Simulation summary

AMSET without the carriers' screening of phonons (r2SCAN's bands fitted to HSE06's, with spin-orbit coupling) predicts that Ag2ZnGeTe4 in I-4 has a μe (n = 10¹⁹ cm⁻³, 300 K, AMSET) of 198 cm²/(V s).